a learned potential, harmonic, at constant volume, on a structure that the potential relaxed and DFT didn't predicts that KLiWO4 (space group Cc) (element: O) has a harmonic phonon heat capacity at 298 K calculated with a machine-learned potential of 132.3 J/(mol K).
a learned potential, harmonic, at constant volume, on a structure that the potential relaxed and DFT didn't gives rhombohedral ZrV₂H₃ (space group No. 166) (element: H) a harmonic phonon heat capacity at 298 K calculated with a machine-learned potential of 73.8 J/(mol K).
a learned potential, harmonic, at constant volume, on a structure that the potential relaxed and DFT didn't predicts that Tl3TaSe4 (space group I-43m) (element: Tl) has a harmonic phonon heat capacity at 298 K calculated with a machine-learned potential of 193.6 J/(mol K).
a learned potential, harmonic, at constant volume, on a structure that the potential relaxed and DFT didn't predicts that tetragonal Pb₅Bi₂O₄F₈ (space group No. 139) has a harmonic phonon heat capacity at 298 K calculated with a machine-learned potential of 435 J/(mol K).
a learned potential, harmonic, at constant volume, on a structure that the potential relaxed and DFT didn't predicts that orthorhombic HoO(OH) (space group No. 31) has a harmonic phonon heat capacity at 298 K calculated with a machine-learned potential of 69.2 J/(mol K).
a learned potential, harmonic, at constant volume, on a structure that the potential relaxed and DFT didn't predicts that orthorhombic NaIn₂ (space group No. 74) has a harmonic phonon heat capacity at 298 K calculated with a machine-learned potential of 73.2 J/(mol K).
a learned potential, harmonic, at constant volume, on a structure that the potential relaxed and DFT didn't predicts that tetragonal Ta₅NiH₄ (space group No. 115) (element: H) has a harmonic phonon heat capacity at 298 K calculated with a machine-learned potential of 151 J/(mol K).
a learned potential, harmonic, at constant volume, on a structure that the potential relaxed and DFT didn't gives hexagonal MgGaSe₂Br (space group No. 186) a harmonic phonon heat capacity at 298 K calculated with a machine-learned potential of 117.0 J/(mol K).
a learned potential, harmonic, at constant volume, on a structure that the potential relaxed and DFT didn't predicts that rhombohedral Li₄CaSeS₂ (space group No. 166) has a harmonic phonon heat capacity at 298 K calculated with a machine-learned potential of 172.0 J/(mol K).
a learned potential, harmonic, at constant volume, on a structure that the potential relaxed and DFT didn't predicts that tetragonal YHgBi (space group No. 129) has a harmonic phonon heat capacity at 298 K calculated with a machine-learned potential of 73.5 J/(mol K).
a learned potential, harmonic, at constant volume, on a structure that the potential relaxed and DFT didn't predicts that tetragonal Zr₂Zn (space group No. 139) has a harmonic phonon heat capacity at 298 K calculated with a machine-learned potential of 71.7 J/(mol K).
PET-MAD, harmonic, at constant volume, on a structure that the potential relaxed and DFT didn't predicts that orthorhombic Tl₂Cd₂Te₃ (space group No. 36) has a harmonic phonon heat capacity at 298 K calculated with a machine-learned potential of 172.2 J/(mol K).